DFT results

Task: estimate the r²SCAN+rVV10 result for amorphous Ge49Sb7Se22Te22 (remark: a learned potential made the glass; this method failed its lab check; its conductivities tend to be low).
Answer: Allen-Feldman thermal conductivity at 300 K 0.179 W/(m K) and thermal diffusivity at 300 K 0.128 mm²/s

Task: estimate the r²SCAN+rVV10 result for melt-quenched amorphous Si21.4Mg12.2Y4.6O61.8 (remark: a learned potential made the glass; this method failed its lab check; its conductivities tend to be low).
Answer: Allen-Feldman thermal conductivity at 300 K 0.899 W/(m K) and thermal diffusivity at 300 K 0.428 mm²/s

Q: What does r²SCAN+rVV10 give for melt-quenched amorphous germanium-selenium (21 at.% Ge and 79 at.% Se) (remark: a learned potential made the glass; this method failed its lab check; its conductivities tend to be low)?
A: The Allen-Feldman thermal conductivity at 300 K is 0.131 W/(m K) and the thermal diffusivity at 300 K is 0.103 mm²/s.

Q: What does r²SCAN+rVV10 give for amorphous In66Si22Ge12 oxide (remark: a learned potential made the glass; this method failed its lab check; its conductivities tend to be low)?
A: The Allen-Feldman thermal conductivity at 300 K is 0.641 W/(m K) and the thermal diffusivity at 300 K is 0.278 mm²/s.